| Compound | Symmetry | Theory | Result |
|---|---|---|---|
| Ga2SiO5 | No. 58 | r2SCAN | cell volume 372.2 Å³; number of atoms in the cell 32; volume per atom 11.63 Å³ |
| TlAgGeF6 | No. 216 | PET-MAD-S 1.6 (machine-learned potential) | cell volume (36 atoms) 606.2 Å³; volume per atom 16.84 Å³ |
| Ge4Bi3SbTe10 | No. 6 | r2SCAN | cell volume (Z = 1) 598.8 Å³; volume per atom 33.27 Å³ |
| Al2RaSe4 | No. 97 | HSEsol | cell volume (14 atoms) 410.1 Å³ |
| Cs3As2Cl9 | P-3m1 | LDA | cell volume (Z = 1) 367.2 Å³ |
| Ag4Br3Cl | No. 221 | PBE | cell volume 193.6 Å³; number of formula units Z 1 |
| Ga2TeSeS | No. 9 | r²SCAN+rVV10 | cell volume 529.8 Å³; number of formula units Z 4 |
| Pd2NCl | No. 115 | LDA | cell volume (Z = 1) 58.08 Å³ |
| In2AgCu3Au2 | No. 21 | r2SCAN | cell volume (16 atoms) 258.4 Å³ |
| B1 MgSe | - | PET-OMat-S+D3(BJ) (machine-learned potential) | cell volume (Z = 4) 159.6 Å³ |
| IrNiSi | P63/mmc | PET-OMat-S (machine-learned potential) | cell volume (6 atoms) 74.01 Å³; volume per atom 12.34 Å³ |
| RbYbSe2 | P63/mmc | PET-OMat-S (machine-learned potential) | cell volume (Z = 2) 241.3 Å³ |